DFT results

When the hexagonal InGaO3(0001)/cubic BAs(111)B heterojunction is calculated with r²SCAN+rVV10 with HSE06 band edges, the valence-band edge of the film above that of the substrate is -3.77 eV and the conduction-band edge of the film above that of the substrate is -2.22 eV.
We ran r²SCAN on the Cs-Tl-Pb compound CsTlPb (Cm, #8) and found that its density ρ is 6.73 g/cm3, its energy relative to competing phases is 10 meV per atom, its cohesive energy (E_coh) is 2.12 eV/atom and its DOS(EF) is 0.39 per eV per atom.
We ran r²SCAN on Pd2AuF8 (palladium gold fluoride) (C2/m, #12) and found that its stiffness matrix element C11 is 50.5 GPa, its stiffness matrix element C12 is 22.3 GPa, its stiffness matrix element C13 is 19.2 GPa, its stiffness matrix element C22 is 122 GPa, its stiffness matrix element C23 is 26.3 GPa and its stiffness matrix element C33 is 110 GPa.
When CoGaGe2 (cobalt gallium germanide) (Cmcm, #63) is calculated with r²SCAN, the ωp is 3.52 eV, the rms band velocity at the Fermi level is 4.66 ×10⁵ m/s, the interconnect figure of merit ρλ is 21.8 ×10⁻¹⁶ Ω m², the minimum unscreened plasma frequency is 2.66 eV, the maximum plasma frequency is 3.97 eV and the ρλ product along the best axis is 19.1 ×10⁻¹⁶ Ω m².
When the V-Mo-Cr compound V2Mo3Cr4 (P-3m1, #164) is calculated with r²SCAN, the vanadium electric field gradient (Vzz) is 0.03 ×10²¹ V/m².
We ran r²SCAN on FeTaO4 (iron tantalum oxide) (C2/m, #12) and found that its Curie–Weiss θ is -481 K. Experimentally, FeTaO4 (P42/mnm) has a Curie-Weiss temperature of -456 K.
We ran r²SCAN on the (110) surface plane of Na2Ti6O13 (sodium titanium oxide) (C2/m, #12) and found that its surface formation energy is 0.9 J/m².
We ran HSE on ordered TaW0.5Mo0.5 (P4mm, #99) and found that its lowest ω_opt(Γ) (< 0 if imaginary) is 121.8 cm-1.
When ordered Cd0.5Zn0.5S (I-42d, #122) is calculated with r²SCAN+rVV10, the density ρ is 4.57 g/cm3, the energy relative to competing phases is 7 meV per atom and the cohesive energy (E_coh) is 3.16 eV/atom.
We ran WC on Ba2Lu2O5 (barium lutetium oxide) (P4/mmm, #123) and found that its formation energy per atom is -3.3 eV/atom.
We ran HSE on C8H18Cl3FeN2O6 (C2, #5) and found that its magnitude of the largest Fe magnetic moment within atomic spheres is 4.04 μ_B and its magnitude of the largest Cl magnetic moment within atomic spheres is 0.12 μ_B.
When KNa4GeAs3 (Pnma) is calculated with r²SCAN+rVV10, the average electron effective mass is 0.54 mₑ.
We ran r²SCAN on the Zr-Pt-Al compound ZrPt5Al (P4/mmm, #123) and found that its net spin moment is 0.0 μ_B/atom.
We ran r²SCAN+rVV10 on V2Te9 (vanadium telluride) (C2/c, #15) and found that its electron DOS mass mde is 1.4 mₑ, its effective DOS Nc (T = 300 K) is 4.3e+19 cm^-3, its energy separation to the next conduction band of the same spin is 0.00 eV, its effective mass of a hole (m*h) is 6.1 mₑ, its valence band DOS mass is 7.4 mₑ and its effective density of states in the valence band at 300 K is 5e+20 cm^-3.
We ran r²SCAN on the Y-Ni-In compound YNiIn2 (Cmcm, #63) and found that its (1/ρ)(dρ/dT) at 300 K is 0.35 % per K, its ρ(77 K) is 4.2 uOhm cm, its 300 K resistivity of a 8 nm line along the most conductive of the three axes is 29 uOhm cm, its current-weighted electron mean free path at 300 K is 9.4 nm, its transport relaxation time τtr (Drude model, 300 K) is 15 fs and its κe (Wiedemann–Franz, 300 K) is 32 W/m-K.
When the Nb-Pd compound NbPd (P2/m, #10) is calculated with MACE-MPA-0 (machine-learned potential), the lowest ω_opt(Γ) (< 0 if imaginary) is 64.35 cm-1.
When triclinic Mg2V2O7 (-0.5% [010] uniaxial strain) is calculated with HSE, the theoretical energy gap is 4.5 eV.
We ran r²SCAN on La10Ge3Te3 (P-62m, #189) and found that its number of electrons outside the atoms per formula unit is 0.37.
When LiGaSi2O6 (C2/c) is calculated with HSE, the theoretical energy gap is 6.5 eV.
When Ba2SnSe3F2 (Pnma) is calculated with r²SCAN+rVV10, the rms atomic displacement of barium per Cartesian direction at 0 K is 0.039 Å, the rms atomic displacement of tin per Cartesian direction at 0 K is 0.039 Å, the rms atomic displacement of selenium per Cartesian direction at 0 K is 0.046 Å and the rms atomic displacement of fluorine per Cartesian direction at 0 K is 0.067 Å.
When ScSe (P63/mmc) (on the lattice of ScTe) is calculated with GGA-PBEsol, the theoretical energy gap is 0.0 eV.
When Na2ZnBe2O4 (C2/m) is calculated with r²SCAN shifted to the HSE06 gap, the refractive index (589 nm, 45° from c) is 1.66, the b-axis refractive index at 589 nm is 1.69 and the index of refraction at 20° to the a-axis for a wavelength of 589 nm is 1.73.
We ran GGA-PBEsol on Mg2SiO4 (P-3m1, #164) ((0001) in-plane biaxial strain of +3%, no out-of-plane cell relaxation) and found that its lowest ω_opt(Γ) (< 0 if imaginary) is 149.4 cm-1, its ε∞ (isotropic average) is 2.885, its static refractive index n(0) averaged over directions is 1.699 and its birefringence (ne − no) is 0.018. As measured, unstrained Mg2SiO4 (forsterite) has a refractive index of 1.67 (at 589 nm, single value for birefringent crystal). As measured, unstrained Mg2SiO4 (forsterite, Pnma) has a size of the birefringence of 0.035 (at 589 nm, gamma minus alpha).
When the tetragonal AlInP2(100) [zincblende (110)]/tetragonal AlGaAs2(100) [zincblende (110)] heterojunction is calculated with r²SCAN+rVV10 with HSE06 band edges, the valence-band edge of the film above that of the substrate is -0.434 eV and the conduction-band edge of the film above that of the substrate is 0.00291 eV.
We ran r²SCAN on YbNi2P2 (ytterbium nickel phosphide) (I4/mmm, #139) and found that its avg. Bader charge (Yb) is 1.47 e, its avg. Bader charge (Ni) is 0.00 e and its avg. Bader charge (P) is -0.73 e.
We ran r²SCAN+rVV10 with HSE06 band edges on the Ni(110)/TiS3 monolayer junction (remark: the sheet didn't stay whole; this method failed a lab check: a barrier's change between two contacts, against spectra) and found that its Ec − EF at the interface is 0.253 eV and its EF − Ev at the interface is 0.862 eV.
When the Au-Al compound Au3Al (Immm, #71) is calculated with r²SCAN, the theoretical Eg^SOC is 0.00 eV.
When RbZn2VMoO8 (C2/c, #15) is calculated with HSE, the theoretical energy gap is 4.2 eV.
We ran HSE on Zn vacancy in ilmenite-type ZnTiO3 (R-3) (remark: further charges may be stable) and found that its (+3/+2) level relative to the valence band maximum is 1.07 eV, its (+3/+2) level's depth below the conduction band minimum is 3.81 eV, its (+2/−2) level relative to the valence band maximum is 1.23 eV and its (+2/−2) level's depth below the conduction band minimum is 3.65 eV.
We ran GGA-PBEsol on Sc2VAlO6 (scandium vanadium aluminum oxide) (R3, #146) and found that its net spin moment is 0.2 μ_B/atom.
When the V-Pd-Hg compound VPd6Hg (P4/mmm, #123) is calculated with r²SCAN, the average Bader volume of V is 9.9 Å^3, the average Bader volume of Pd is 15.8 Å^3 and the average Bader volume of Hg is 17.5 Å^3.
We ran r²SCAN on the Mg-In-Ga compound Mg3In4Ga (I4/mmm, #139) and found that its CIELAB lightness is 95, its a* coordinate in CIELAB color space is 0.00, its yellowness (b*) is 0.00 and its C*ab is 0.00.